DFT results

film of Fm-3m Cu(100) on I-43m Li3NbO4(100) by r2SCAN+rVV10 with HSE06 band edges (remark: this method failed a lab check: a barrier's change between two metals on one substrate) -> electron barrier 1.35 eV, hole barrier 4.14 eV
film of I4_1/amd Sn(100) on Pnma SrTa2O6(100) by r2SCAN+rVV10 with HSE06 band edges (remark: this method failed a lab check: a barrier's change between two metals on one substrate) -> electron barrier 0.09 eV, hole barrier 4.71 eV
film of P6/mmm TaB2(10-11) on Fm-3m CaF2(110) by r2SCAN+rVV10 with HSE06 band edges (remark: this method failed a lab check: a barrier's change between two metals on one substrate) -> electron barrier 3.03 eV, hole barrier 6.46 eV
film of Fm-3m Cu(100) on P4_2/mnm MnF2(100) by r2SCAN+rVV10 with HSE06 band edges (remark: this method failed a lab check: a barrier's change between two metals on one substrate) -> electron barrier 2.80 eV, hole barrier 2.02 eV
Pm-3m YMg(111) on Fm-3m ZrO2(111) by r2SCAN+rVV10 with HSE06 band edges (remark: this method failed a lab check: a barrier's change between two metals on one substrate) -> electron barrier 0.51 eV, hole barrier 4.48 eV
film of Fm-3m YSb(100) on C2/c SrGeO3(10-1) by r2SCAN+rVV10 with HSE06 band edges (remark: this method failed a lab check: a barrier's change between two metals on one substrate) -> electron barrier 0.80 eV, hole barrier 4.47 eV
NbGe2/GaAs(110) by r2SCAN with HSE06 band edges (remark: this method failed a lab check: a barrier's change between two contacts on one III–V crystal; this method failed a lab check: a barrier's change between two nitrides or other such compounds on Si or Ge) -> electron barrier 0.459 eV, hole barrier 0.766 eV
film of Fm-3m LuS(100) on Fm-3m CaS(100) by r2SCAN+rVV10 with HSE06 band edges (remark: this method failed a lab check: a barrier's change between two metals on one substrate) -> electron barrier 0.28 eV, hole barrier 3.12 eV
Ni(001)/Ga2O3(010) (β-gallia type) interface by r2SCAN+rVV10 with HSE06 band edges -> electron barrier 1.11 eV [expt.: Ni on Ga2O3 (β): Schottky barrier for electrons 1.1 eV (298 K, Ni/Au contact, ideality factor 1.08)]
Fm-3m NiSi2(111) on Fd-3m C(100), fit 4 by r2SCAN+rVV10 with HSE06 band edges (remark: this method failed a lab check: a barrier's change between two metals on one substrate) -> electron barrier 4.27 eV, hole barrier 1.03 eV
film of Pnnm PtGe2(101) on P2_1/c La2SiO5(010) by r2SCAN+rVV10 with HSE06 band edges (remark: this method failed a lab check: a barrier's change between two metals on one substrate) -> electron barrier 2.63 eV, hole barrier 3.61 eV
film of I4/mcm Co2B(101) on P-4m2 AlInAs2(100) [zincblende (110)] by r2SCAN+rVV10 with HSE06 band edges (remark: this method failed a lab check: a barrier's change between two metals on one substrate) -> electron barrier 0.345 eV, hole barrier 1.05 eV
TiAl(101)/rock salt-structured LiCl(110) interface by r2SCAN+rVV10 with HSE06 band edges -> electron barrier 2.80 eV
P63/mmc Mg(0001) on Fm-3m BaSe(100) by r2SCAN+rVV10 with HSE06 band edges (remark: this method failed a lab check: a barrier's change between two metals on one substrate) -> electron barrier 0.639 eV, hole barrier 2.03 eV
TiZn2/AlN(000-1) by r2SCAN with HSE06 band edges (remark: this method failed its lab check) -> electron barrier 2.09 eV, hole barrier 3.52 eV
film of Fddd TiSi2(001) on Pnma Sb2Se3(100) by r2SCAN+rVV10 with HSE06 band edges (remark: this method failed a lab check: a barrier's change between two metals on one substrate) -> electron barrier 0.595 eV, hole barrier 0.746 eV
film of P6_3/mmc Hf2S(0001) on Pnma Sr3SiO(010) by r2SCAN+rVV10 with HSE06 band edges (remark: this method failed a lab check: a barrier's change between two metals on one substrate) -> electron barrier 0.80 eV, hole barrier -0.12 eV
film of R-3m PtCoO2(01-12) on P4_2/mnm TiO2(100) by r2SCAN+rVV10 with HSE06 band edges (remark: this method failed a lab check: a barrier's change between two metals on one substrate) -> electron barrier 0.498 eV, hole barrier 2.88 eV
Fd-3m NdMg2(110) on F-43m BAs(110) by r2SCAN+rVV10 with HSE06 band edges (remark: this method failed a lab check: a barrier's change between two metals on one substrate; 4f levels left out) -> electron barrier 1.32 eV, hole barrier 0.431 eV
C49-TiSi2/Si(111), with Mg segregated at the interface by r2SCAN with HSE06 band edges (remark: this method failed its lab check) -> electron barrier 0.38 eV, hole barrier 0.74 eV
WSi2 on O-terminated diamond(110) by r2SCAN with HSE06 band edges (remark: this method failed its lab check) -> electron barrier 3.66 eV, hole barrier 1.64 eV
YAg/SiGe(110) by r2SCAN with HSE06 band edges (remark: this method failed its lab check) -> electron barrier 0.47 eV, hole barrier 0.56 eV
Y on BAs(001) by r2SCAN with HSE06 band edges (remark: this method failed a lab check: a barrier's change between two contacts on one III–V crystal; this method failed a lab check: a barrier's change between two nitrides or other such compounds on Si or Ge) -> electron barrier 1.10 eV, hole barrier 0.657 eV
MoP/AlN(000-1) by r2SCAN with HSE06 band edges (remark: this method failed its lab check) -> electron barrier -0.44 eV, hole barrier 6.04 eV